Computed values

According to DFT-r2SCAN, NiB (Cmcm) has a heat capacity Cv at 50 K of 3.6 J/(mol K), a heat capacity Cv at 100 K of 13.8 J/(mol K), a heat capacity Cv at 200 K of 28.6 J/(mol K), a heat capacity Cv at 298 K of 36.8 J/(mol K), a heat capacity Cv at 600 K of 45.8 J/(mol K) and a heat capacity Cv at 1000 K of 48.4 J/(mol K). As measured, NiB (Cmcm) has a heat capacity of 34.63 J/(mol K) (298.15 K). According to DFT-r2SCAN, Mg8RuSn2 (Immm) has an E_above_hull of 64 meV atom⁻¹, an atomisation energy per atom of 2.52 eV atom⁻¹, a D(EF) of 0.26 per eV per atom, a bare Sommerfeld coefficient of 6.6 mJ/(mol K²), a crystallographic density Dx of 3.79 g/cm^3 and a ΔHf (incl. SOC) of -0.110 eV atom⁻¹. According to PBEsol+DMFT, MoPt3 (Pm-3m) (in the unit cell of CrPt3) has an electronic specific-heat coefficient γ of 22.328 mJ/(mol K²). According to DFT-r2SCAN, ScGa (Cmcm) has a phonon entropy at 50 K of 4.8 J/(mol K), a phonon entropy at 100 K of 19.8 J/(mol K), a phonon entropy at 200 K of 46.6 J/(mol K), a phonon entropy at 298 K of 64.8 J/(mol K), a phonon entropy at 600 K of 98.6 J/(mol K) and a phonon entropy at 1000 K of 123.8 J/(mol K). According to DFT-r2SCAN, Ca3MgAg3 (C2/m) has an E_above_hull of 28 meV atom⁻¹, an atomisation energy per atom of 2.63 eV atom⁻¹, a D(EF) of 0.52 per eV per atom, a bare Sommerfeld coefficient of 8.61 mJ/(mol K²) and a crystallographic density Dx of 4.21 g/cm^3. At the PBEsol+DMFT level, TaVIr6Al4 (I4/mmm) shows an electronic specific-heat coefficient γ of 14.14 mJ/(mol K²). At the DFT-r2SCAN level, Fe–B glass (87 at.% Fe and 13 at.% B) (remark: a learned potential made the glass) shows a phonon contribution to the entropy at 300 K of 3.18 k_B per atom and a zero point energy EZP of 45.0 meV atom⁻¹. According to DFT-r2SCAN, PtAgIn4 (P4/mmm) has an E_above_hull of 9 meV atom⁻¹, an atomisation energy per atom of 3.35 eV atom⁻¹, a D(EF) of 0.33 per eV per atom, a bare Sommerfeld coefficient of 4.68 mJ/(mol K²), a crystallographic density Dx of 9.23 g/cm^3 and a ΔHf (incl. SOC) of -0.320 eV atom⁻¹. According to PBEsol+DMFT, NbHf3C4 (Pmmm) has an electronic specific-heat coefficient γ of 3.968 mJ/(mol K²). At the DFT-r2SCAN level, NiNb4C2S4 (P2/m) shows an E_above_hull of 25 meV atom⁻¹, an atomisation energy per atom of 6.17 eV atom⁻¹, a D(EF) of 0.29 per eV per atom, a bare Sommerfeld coefficient of 7.6 mJ/(mol K²) and a crystallographic density Dx of 5.98 g/cm^3. According to PBEsol+DMFT, Ca4Pd4AsP3 (Fmm2) has an electronic specific-heat coefficient γ of 11.09 mJ/(mol K²). At the r²SCAN+U level, Sr2CoTaO6 (Fm-3m) shows a heat capacity Cv at 50 K of 32 J/(mol K), a heat capacity Cv at 100 K of 87 J/(mol K), a heat capacity Cv at 200 K of 158 J/(mol K), a heat capacity Cv at 298 K of 194 J/(mol K), a heat capacity Cv at 600 K of 232 J/(mol K) and a heat capacity Cv at 1000 K of 243 J/(mol K). According to DFT-r2SCAN, Y2CoSi2 (C2/m) has an E_above_hull of 18 meV atom⁻¹, an atomisation energy per atom of 5.23 eV atom⁻¹, a D(EF) of 0.53 per eV per atom, a bare Sommerfeld coefficient of 6.20 mJ/(mol K²) and a crystallographic density Dx of 5.15 g/cm^3. At the DFT-r2SCAN level, Y3Zn (Cmcm) shows an E_above_hull of 31 meV atom⁻¹, an atomisation energy per atom of 3.63 eV atom⁻¹, a D(EF) of 0.82 per eV per atom, a bare Sommerfeld coefficient of 7.76 mJ/(mol K²) and a crystallographic density Dx of 4.82 g/cm^3. At the DFT-r2SCAN level, AcPtGeO6 (P312) shows an E_above_hull of 59 meV atom⁻¹, an atomisation energy per atom of 5.25 eV atom⁻¹, a D(EF) of 0.25 per eV per atom, a bare Sommerfeld coefficient of 5.22 mJ/(mol K²), a crystallographic density Dx of 7.95 g/cm^3 and a ΔHf (incl. SOC) of -1.915 eV atom⁻¹. At the PBEsol+DMFT level, Ti6GeSb (Pm-3) shows an electronic specific-heat coefficient γ of 36.800 mJ/(mol K²).